Computed values

Compound, Symmetry, Case, Theory, Remark, Result
hcp Ar, P63/mmc, -, r2SCAN+D3(BJ), doubtful: two programs disagree under rVV10, volume 37 Å³/atom
Ca2AgAuP2, P-6m2, -, r²SCAN, -, mean Bader basin volume (Ca) 13.5 Å³; mean Bader basin volume (Ag) 22.0 Å³; mean Bader basin volume (Au) 25.4 Å³; mean Bader basin volume (P) 25.2 Å³
LaRh2Zn4, I4/mmm, on the lattice of LaRh2Cu4, r²SCAN, -, mean distance to the nearest neighbour 2.531 Å; mean distance from the Zn site to its 9 nearest neighbours 2.659 Å
trigonal Sb2 Se2 Te1, No. 165, -, r2SCAN+D4, -, "barrier to sliding 2.10 meV/Å²; barrier to sliding, at the harder gap if there are two 2.10 meV/Å²"
trigonal Mg1 P2 Zn2, No. 164, -, r²SCAN, -, energy above hull 0.0 meV/atom; cohesive energy 2.77 eV/atom; density 4.17 g/cm³
trigonal Co2 Fe7, No. 164, -, r²SCAN, -, states at the Fermi level per eV per atom of its element (Fe 3d) 0.28; states at the Fermi level per eV per atom of its element (Co 3d) 0.21
La4NiAu, P21/m, -, r²SCAN, -, elastic constant (C46) -3.5 GPa
orthorhombic Na1 O6 Sb1 W1, No. 74, -, r²SCAN, -, field gradient Vzz (Na) 1.89 ×10²¹ V/m²; field gradient's asymmetry (Na) 0.34; quadrupole coupling size (Na) 4.74 MHz; highest NQR line (Na) 2.42 MHz; field gradient Vzz (W) -9.39 ×10²¹ V/m²; field gradient's asymmetry (W) 0.86
AgAu5Sb6, C2/m, -, r²SCAN, -, mean Bader basin volume (Ag) 21.1 Å³; mean Bader basin volume (Au) 23.8 Å³; mean Bader basin volume (Sb) 23.2 Å³
tetragonal Mn1 O10 Si4 Zn1, No. 130, -, r2SCAN+U, -, energy of formation -2.8 eV/atom
EuB2Se4, I422, -, r²SCAN, -, magnetisation 0.53 T
orthorhombic Cu1 Ir1 O4, No. 65, -, r²SCAN, -, net moment 0.0 μB/atom
monoclinic Ga2 O7 Ti2(010), No. 14, 4.9 Å thick layer, WC, doubtful: it includes the strain energy of another functional's geometry, surface energy 0.8 J/m2
Bi2Si2O7, C2/m, at 3 GPa, GGA-PBEsol, without LO-TO splitting, top optical phonon 1030 cm-1
monoclinic Co1 F2 O2, No. 13, -, HSE, -, calculated band gap 4.4 eV
FePd4Au, Pmmm, -, r²SCAN, -, elastic constant (C11) 221 GPa; elastic constant (C12) 173 GPa; elastic constant (C13) 126 GPa; elastic constant (C22) 207 GPa; elastic constant (C23) 165 GPa; elastic constant (C33) 244 GPa